First-principles data

| Formula | Space group | Method | CV at 50 K [J/(mol K)] | CV at 100 K [J/(mol K)] | CV at 200 K [J/(mol K)] | CV at 298 K [J/(mol K)] | CV at 600 K [J/(mol K)] | CV at 1000 K [J/(mol K)] |
|---|---|---|---|---|---|---|---|---|
| hexagonal BaNi2Al9 | P6/mmm | r2SCAN | 49 | 144 | 238 | 268 | 290 | 296 |